r²SCAN gives CrAs (space group P6_3/mmc) a magnetic moment of 0.00 μB per formula unit.
revTPSS gives Sc4Ir7As6 (space group Im-3m) a magnetic moment of 0.00 μB per formula unit.
BLYP predicts that Rh6PtNi (space group P-6m2) (remark: another spin order may be lower) has a magnetic moment of 2.51 μB per formula unit.
r2SCAN+rVV10 predicts that SnS2 (space group P-3c1) has a magnetic moment of 0.00 μB per formula unit.